Calculated properties

| compound | space group | theory | sulfur 3p band centre (filled states only, Fermi level at zero) [eV] |
|---|---|---|---|
| Y8CP3S4 | R-3m, rhombohedral | r²SCAN | -4.94 |